Simulation summary

Calculations on La4Pb2Bi in I-42d with r²SCAN+rVV10 yield a volume of 34.2 Å³/atom.
Calculations on tetragonal Ag$_2$Cu$_2$S$_4$Ti in I$\bar{4}$2m with r²SCAN+rVV10 yield a volume of 19.5 Å³/atom.
With PBEsol, we obtain for Co3Be3SiB2 in P-62m a density of 5.47 g/cm³, an energy above competing phases of 202 meV/atom and a states at Fermi level of 0.39 per eV per atom.
With PET-OMAD-S (machine-learned potential), we obtain for orthorhombic MoNi$_5$ in Cmmm (at 2 GPa) a lowest optical phonon at the zone centre (negative if imaginary) of 175.1 cm⁻¹.
With r2SCAN, we obtain for trigonal BiF$_6$In in P3 a hole mass (harmonic mean over directions) of 7.108 m_e and an energy relative to the R-3 order of 1.783 meV/atom.
Calculations on monoclinic Cl$_6$KMnTi in C2/c with r²SCAN+U+rVV10 yield a hole mass (at 3° from a) of 2.7 m_e and a hole mass (at 3° from the normal to the ab plane) of 20 m_e.
Calculations on BaSrCuAs2 in Cmc21 with PET-MAD-S 1.6 (machine-learned potential) (remark: doubtful: it relaxed to a cell whose proportions differ from the given one's by over 8%; without LO-TO splitting) yield a top optical phonon of 211 cm-1.
With r2SCAN, we obtain for MgZrPt2Sb2 in I-42d a static permittivity of 23.0.
With HSE06+SOC, we obtain for electrons in Ca3TeSe2 in P-3m1 a Seebeck coefficient at 900 K (doping 1e+18 per cm³) of -628 μV/K, a Seebeck coefficient at 900 K (doping 1e+19 per cm³) of -431 μV/K, a Seebeck coefficient at 900 K (doping 1e+20 per cm³) of -238 μV/K and a Seebeck coefficient at 900 K (doping 1e+21 per cm³) of -83 μV/K.
With r²SCAN+rVV10, we obtain for monoclinic Au$_3$LaNi$_2$Sb$_4$ in Pm a volume of 21.2 Å³/atom.
With r²SCAN+rVV10, we obtain for orthorhombic ordered Mg$_{0.5}$Cd$_{0.5}$Se in Pmn2$_1$ a density of 4.50 g/cm³, an energy above competing phases of 14 meV/atom and a cohesive energy of 3.22 eV/atom.
With HSE06, we obtain for monoclinic AuKN$_{12}$ in C2/c a calculated band gap of 2.63 eV.
Calculations on monoclinic CaCr$_2$F$_{10}$ in C2 with HSE06 yield a calculated least direct gap of 3.47 eV.
With r2SCAN, we obtain for orthorhombic N$_2$Zr$_3$ in Immm a unscreened plasma energy of free electrons of 4.31 eV, a least unscreened plasma energy over polarisations of 3.39 eV, a lowest plasmon of 14.78 eV, a plasmonic quality −ε1/ε2 at 633 nm of 0.05, a sunlight absorbed by an opaque piece of 43 % and a daylight through a 10 nm film of 23 %.
Calculations on Y2NiTe in R3m with r²SCAN+rVV10 yield a reflectance (450 nm) of 39 %, a reflectance (550 nm) of 34 %, a reflectance (633 nm) of 37 % and a reflectance (650 nm) of 37 %.
Calculations on La4Co2Rh in I-42d with r2SCAN yield a field gradient Vzz (La) of -5.04 ×10²¹ V/m², a field gradient's asymmetry (La) of 0.13, a quadrupole coupling size (La) of 25.1 MHz, a highest NQR line (La) of 5.37 MHz, a field gradient Vzz (Co) of -7.12 ×10²¹ V/m² and a field gradient's asymmetry (Co) of 0.31.
Calculations on As incorporated on the Hf site in a-HfSiO$_4$ (mean over sites) with HSE06 (remark: this method missed its lab check; a learned potential made the glass) yield a vertical level above valence band (charge -1 to 0) of 0.32 eV and a vertical level below conduction band (charge -1 to 0) of 5.62 eV.
With r²SCAN+rVV10 shifted to the HSE06 gap, we obtain for triclinic C$_{20}$H$_{14}$O$_2$ in P$\bar{1}$ an onset of direct absorption at 1 per μm of 3.75 eV, a calculated onset above band gap of 0.17 eV, an onset of direct absorption at 10 per μm of 4.24 eV, a direct absorption at 589 nm of 0.00 per μm and an efficiency of an ideal solar cell 0.5 μm thick by direct absorption of 0.5 %.
With r²SCAN+U, we obtain for weberite-type Ba$_2$O$_7$U$_2$ (at 300 K) a frequency below which heat is carried (50%) of 67 cm-1 and a frequency below which heat is carried (90%) of 428 cm-1.
With r²SCAN+U, we obtain for triclinic O$_6$TaTiV$_2$ in P1 an elastic constant (C24) of -5.0 GPa, an elastic constant (C25) of 8.2 GPa, an elastic constant (C26) of -2.4 GPa, an elastic constant (C34) of 2.2 GPa, an elastic constant (C35) of 5.1 GPa and an elastic constant (C36) of 0.7 GPa.
With r2SCAN, we obtain for TiRh2Zn in P4/mmm a field gradient Vzz (Zn) of -0.88 ×10²¹ V/m², a field gradient's asymmetry (Zn) of 0.00, a quadrupole coupling size (Zn) of 2.59 MHz and a highest NQR line (Zn) of 0.778 MHz.
With r²SCAN+rVV10, we obtain for a neutral Se vacancy in InGeSe3 in P-31m a change of the net moment by a vacancy of 0.00 μB.
With r2SCAN, we obtain for orthorhombic Bi$_6$Ca$_4$O$_{13}$ in Amm2 a highest polar longitudinal frequency of 714 cm-1.
With HSE06, we obtain for Ni incorporated on the Ir sublattice in tetragonal Co$_3$Ir$_2$ in I4/mmm (1 in 10) a largest spin moment on one atom of 2.258 μB.
Calculations on tetragonal Ca$_3$CuN$_2$O in P4/mmm with r2SCAN yield a net moment of 0.00 μB/atom.
Calculations on tetragonal Ir$_2$PdTi$_3$ in P4/mmm with r2SCAN yield a mean Bader charge (Ti) of 1.45 e, a mean Bader charge (Ir) of -1.58 e and a mean Bader charge (Pd) of -1.18 e.
With r²SCAN+D3(BJ)-ATM, we obtain for a neutral Mg vacancy in tetragonal Cu$_2$MgY$_2$ in P4/mbm (30-atom cell, from the pure elements) a defect formation energy of 1.71 eV.
With HSE06, we obtain for tetragonal ordered Mg$_{0.5}$Cd$_{0.5}$O in I4$_1$/amd a calculated band gap of 2.04 eV.
With r²SCAN+rVV10, we obtain for the tetragonal Ca$_3$BN$_3$(110)/rhombohedral aluminum fluoride (0001) interface a work of separation of 1.83 J/m², a shortest distance across of 1.77 Å and an interface dipole of -3.16 eV.
With HSE06+SOC, we obtain for n-type conduction in rhombohedral BaBiO$_6$SbSr in R3 a Seebeck coefficient at 600 K (doping 1e+18 per cm³) of -592 μV/K, a Seebeck coefficient at 600 K (doping 1e+19 per cm³) of -395 μV/K, a Seebeck coefficient at 600 K (doping 1e+20 per cm³) of -210 μV/K and a Seebeck coefficient at 600 K (doping 1e+21 per cm³) of -87 μV/K.
With r2SCAN, we obtain for an isolated As solute atom in tetragonal Ag$_2$Si$_2$Y in I4/mmm (remark: it replaces Si) a heat of solution at saturation of 1.48 eV and a change of volume of 4.8 Å³ per solute atom.
With MACE-MPA-0 (machine-learned potential), we obtain for tetragonal CaCuNiSi$_2$ in I$\bar{4}$m2 a bulk modulus of 96 GPa.